Simulation summary

Compound & Symmetry & Functional & Result \\
\hline
cubic HfRuCoAl & F-43m, no. 216 & optB86b-vdW & cell volume V (Z = 4) 228.6 Å³ \\
tetragonal Sc3Pb & I4/mmm, no. 139 & r2SCAN & cell volume V 189.0 Å³; number of atoms in the cell 8 \\